{"compound": "hexagonal LaIr3Ga2", "space_group": "P6/mmm", "method": "DFT-r2SCAN", "minimum iridium–gallium bond distance d_min [Å]": 2.52, "minimum lanthanum–gallium bond distance d_min [Å]": 3.25}